First-principles data

## BaMn$_{2}$N$_{2}$ (I4/mmm)
r2SCAN results
magnetization M: 0.00 μB/atom

## AlBrLu$_{2}$O$_{4}$ (Cmcm)
PBE results
magnetization M: 0.00 μB/atom

## LaNi$_{2}$Zn$_{3}$ (P6/mmm)
PBE results
magnetization M: 0.00 μB/atom

## Cl$_{2}$Sc (P$\bar{3}$m1)
r2SCAN+rVV10 results
magnetization M: 0.00 μB/atom

## AgF$_{3}$K (I4/mcm)
r2SCAN results
magnetization M: 0.00 μB/atom

## CeLaSi$_{4}$ (P6/mmm)
PBE results
magnetization M: 0.00 μB/atom

## GaAl2P3 (P3m1)
r2SCANh results
magnetization M: 0.00 μB/atom

## Cu$_{3}$K$_{3}$P$_{2}$ (R$\bar{3}$m)
HSE06 results
magnetization M: 0.00 μB/atom

## TlCuS (P4/nmm)
r2SCAN+rVV10 results
magnetization M: 0.00 μB/atom

## RbPdH2 (P4/mmm)
r2SCAN+rVV10 results
magnetization M: 0.00 μB/atom

## W4Tc (I4/m)
PBE results
magnetization M: 0.00 μB/atom

## CuO$_{2}$Rb (Cmcm)
r2SCAN+rVV10 results
magnetization M: 0.00 μB/atom

## CaCu$_{2}$O$_{4}$ (P$\bar{1}$)
r2SCAN results
magnetization M: 0.00 μB/atom

## IrLuSi (Pnma)
r2SCAN results
magnetization M: 0.00 μB/atom

## TaVN2 (P-6)
PBEsol results
magnetization M: 0.00 μB/atom

## SrCdO2 (I41/amd)
HSE06 results
magnetization M: 0.00 μB/atom

## ClCsO$_{6}$P$_{4}$ (P6/mmm)
r2SCAN+rVV10 results
magnetization M: 0.00 μB/atom

## AlPtRuSc (F$\bar{4}$3m)
r2SCAN results
magnetization M: 0.00 μB/atom

## BiLa$_{3}$ (Pm$\bar{3}$m)
PBE results
magnetization M: 0.00 μB/atom

## Au$_{2}$KSb (P4/nmm)
r2SCAN+rVV10 results
magnetization M: 0.00 μB/atom

## LuPd$_{2}$Si$_{2}$ (I4/mmm)
r2SCAN results
magnetization M: 0.00 μB/atom

## V3Ga2B4 (P-6m2)
PBE results
magnetization M: 0.00 μB/atom

## CoMnCTe (Pmn21), (100) surface, 7.4 Å film
PBEsol results
magnetization M: 0.59 μB/atom

## KS$_{3}$ScZn (Cmcm)
r2SCAN+rVV10 results
magnetization M: 0.00 μB/atom